## BaSrIn4 in P-6m2
r2SCAN results
g(EF): 0.067 per eV per atom

## Sr₂La₄Al₆O₁₆(O₂) in Pm, (110) facet
r2SCAN results
remark: may be polar
E_surf: 1.46 J m-2

## CaPd8Cu4 in I4/mmm
r2SCAN results
calcium electric field gradient (Vzz): -0.30 ×10²¹ V/m²
EFG asymmetry (Ca): 0.00
size of the Ca NMR quadrupolar coupling CQ: 0.300 MHz
highest zero-field quadrupole resonance frequency of the Ca nuclei: 0.064 MHz
copper electric field gradient (Vzz): 1.72 ×10²¹ V/m²
EFG asymmetry (Cu): 0.33

## Hf₅Si₃N (101̄0) surface in P6₃/mcm
r2SCAN results
E_vac − EF: 4.37 eV

## BaSr3Mg2Sb3As in Cm
PBEsol results
B0: 36 GPa

## Bi2NbO5 in P2
r2SCAN+rVV10 results
calculated density: 8.06 g cm⁻³
formation energy ΔEcp relative to the most competing phases: 123 meV per atom
crystal binding energy relative to isolated atoms: 5.19 eV atom⁻¹

## Zr-Zn-Al-In compound Zr₂Zn₂AlIn₃ in Fmmm
PBEsol results
vL (polycrystal): 4.972 km s⁻¹
transverse wave speed cT in a polycrystalline solid: 2.921 km s⁻¹
Debye temperature from elastic constants: 362.8 K

## PdGa₁₅Ge₄Sb₈Te₄ in Cm
r2SCAN+rVV10 results
magnetic moment: 0.00 μB/atom

## copper tin oxide (Cu₃SnO₅) in P1
HSE06+D3 results
calculated Eg^dir: 3.35 eV
calculated density: 6.53 g cm⁻³

## strontium hafnium iron germanide (SrHfFe₄Ge₄) in C2/m
SCAN results
remark: doubtful: it includes the strain energy of another functional's geometry
enthalpy of formation: -0.29 eV atom⁻¹

## Zr2Rh3Si4 in Cmce
r2SCAN results
average Bader volume of Zr: 13.7 Å^3
average Bader volume of Rh: 18.1 Å^3
average Bader volume of Si: 13.3 Å^3

## Na₂YKI₅Br in P1
HSE06 results
calculated direct gap Eg,dir: 4.588 eV

## iron nickel germanide (Fe₃Ni₁₂Ge) in P4/mmm
r2SCAN results
remark: metallic, and in good metals electrons carry most of the heat
Pugh's ductility index (B/G): 2.05
longitudinal elastic wave velocity (vl): 6.23 km s⁻¹
shear wave velocity: 3.38 km s⁻¹
average speed of sound: 3.77 km s⁻¹
Debye temperature TD: 507 K
minimum lattice thermal conductivity: 1.5 W/mK

## Ba-Mg-Pd compound BaMg₄Pd₂ in P4₂/mnm
r2SCAN results
shear elastic modulus: 23.7 GPa
Young modulus: 61.5 GPa
Poisson's ratio ν: 0.30
calculated density: 4.65 g cm⁻³
B: 50.9 GPa
universal anisotropy index A^U: 0.37

## scandium titanium nickel germanide (Sc₂TiNi₄Ge₄) in Immm
r2SCAN results
Ti atomic magnetic moment μ(Ti): 0.16 Bohr magnetons
Ni atomic magnetic moment μ(Ni): 0.07 Bohr magnetons

## Bi2MgZrO6 in R3
r2SCAN results
energy above the convex hull: 48 meV per atom
crystal binding energy relative to isolated atoms: 5.21 eV atom⁻¹
calculated density: 7.63 g cm⁻³
E_form (SOC): -2.219 eV atom⁻¹